HSE06 + spin-orbit coupling predicts that the In0.1875Al0.5Ga0.3125P0.3125Sb0.6875/HgxCd1−xS (x = 0.5) heterojunction, coherently strained to (110)-oriented InP (remark: this method failed a lab check: barrier for electrons) has a ΔEc (Hg0.5Cd0.5S relative to In0.1875Al0.5Ga0.3125P0.3125Sb0.6875) of -1.258 eV. HSE06 + spin-orbit coupling gives In0.5Al0.3125Ga0.1875Sb/In0.8125Al0.1875Sb on In0.8125Al0.1875Sb(001) a ΔEc (In0.8125Al0.1875Sb relative to In0.5Al0.3125Ga0.1875Sb) of -0.0560 eV, a ΔEv (In0.5Al0.3125Ga0.1875Sb relative to In0.8125Al0.1875Sb) of 0.0250 eV, a theoretical band gap Eg of In0.5Al0.3125Ga0.1875Sb of 0.454 eV and a theoretical band gap Eg of In0.8125Al0.1875Sb of 0.423 eV. HSE06 + spin-orbit coupling gives the AlxGa1−xN (x = 0.8125)/In0.125Al0.375Ga0.5N heterojunction, coherently strained to (0001)-oriented GaN a ΔEc (In0.125Al0.375Ga0.5N relative to Al0.8125Ga0.1875N) of -0.963 eV, a theoretical band gap Eg of Al0.8125Ga0.1875N of 4.669 eV and a theoretical band gap Eg of In0.125Al0.375Ga0.5N of 3.254 eV. HSE06 + spin-orbit coupling predicts that the InxAl1−xAs (x = 0.75)/InxGa1−xAs (x = 0.875) heterojunction, coherently strained to (001)-oriented InP has a ΔEc (In0.875Ga0.125As relative to In0.75Al0.25As) of -0.339 eV, a ΔEv (In0.75Al0.25As relative to In0.875Ga0.125As) of -0.170 eV, a theoretical band gap Eg of In0.75Al0.25As of 0.878 eV and a theoretical band gap Eg of In0.875Ga0.125As of 0.369 eV.